Computed values

* Sr2VCl6 (No. 14), (100) face: r²SCAN surface energy per unit area 0.29 J/m^2
* HfNi3Si4 (Pm): PBEsol calculated band gap Eg 0.00 eV
* La3RhSn3Ge2 (P-62m): r²SCAN electronic DOS at the Fermi energy 0.74 per eV per atom
* ZrPt3Al2 (No. 194): r²SCAN electronic DOS at the Fermi energy 0.35 per eV per atom
* tetragonal SnO2(110) with a rhombohedral CuRhO2(10-14) overlayer: r²SCAN+rVV10 shortest nearest-neighbour distance across the interface 1.85 Å
* Sr4Sn4O11 (Pm): r²SCAN + SOC (remark: The undoped crystal's own electrons and holes change the coefficient by 10 μV/K or more up to 10¹⁹ per cm³ at 600 K and up to 10²⁰ at 900 K, and the second set's often at heavier doping and lower temperature too. Those values, of which some even have their sign reversed, hang on the gap, and on giving electrons and holes the same relaxation time. r2SCAN usually makes a gap too narrow. HSE06 gives these bands a gap of 0.64 eV) ratio of electrical conductivity to relaxation time along the highest-conductivity axis at room temperature without doping 0.0059 ×10¹⁸ per Ω m s, ratio of electrical conductivity to relaxation time along the highest-conductivity axis at 600 K without doping 0.30 ×10¹⁸ per Ω m s, ratio of electrical conductivity to relaxation time along the highest-conductivity axis at 900 K without doping 1.3 ×10¹⁸ per Ω m s, electrical conductivity divided by relaxation time (undoped, second-best conducting axis, 300 K) 0.0040 ×10¹⁸ per Ω m s, electrical conductivity divided by relaxation time (undoped, second-best conducting axis, 600 K) 0.21 ×10¹⁸ per Ω m s, electrical conductivity divided by relaxation time (undoped, second-best conducting axis, 900 K) 0.99 ×10¹⁸ per Ω m s
* LiTa2SbO8 (No. 65): r²SCAN shifted to the HSE06 gap direct absorption onset at α = 1 μm⁻¹ 4.77 eV, calculated absorption onset relative to the band gap 0.70 eV, direct absorption onset at α = 10 μm⁻¹ 5.91 eV, direct absorption coefficient at 589 nm 0.00 per μm, limiting efficiency of a 0.5-micrometre-thick solar cell based on the direct absorption spectrum 0.0 %
* CaFeZrNbO7 (No. 15): r²SCAN+U magnetic moment per atom 0.00 μB/atom
* Fr2Ga2As2O (No. 12): r²SCAN+rVV10 shifted to the HSE06 gap calculated absorption onset relative to the band gap 0.33 eV, direct absorption onset at α = 10 μm⁻¹ 2.75 eV, direct absorption coefficient at 589 nm 3.9 per μm, limiting efficiency of a 0.5-micrometre-thick solar cell based on the direct absorption spectrum 21.7 %
* magnesium metastannate (No. 11), under biaxial strain of +3% in the (001) plane, other dimensions fixed: r²SCAN+D3(BJ) calculated min. direct gap 2.301 eV
* Ti6GaC (No. 148): r²SCAN d ln μ/d ln V of the magnetic moment μ -1.15, hydrostatic bulk modulus 128 GPa
* Sn2GeAsP2 (No. 42): r²SCAN maximum ρλ over the transport axes 72.1 ×10⁻¹⁶ Ω m²
* NaCl-type TbTe(100)/rock-salt MgO(100): r²SCAN+rVV10 with HSE06 band edges (remark: this method failed a lab check: a barrier's change between two metals on one substrate; 4f levels left out) electron Schottky barrier 2.35 eV, hole Schottky barrier 4.35 eV
* ZnZrTe2 (No. 38): r²SCAN density of states at the Fermi energy including spin-orbit interaction 0.13 per eV per atom
* Zr4Mn (No. 87): r²SCAN ρ 6.60 g/cc, energy above the convex hull of competing phases 118 meV/atom, E_coh 5.13 eV atom⁻¹, N(EF) 1.17 per eV per atom
* Ir3CuAl4 (No. 123): PBEsol formation energy -0.76 eV atom⁻¹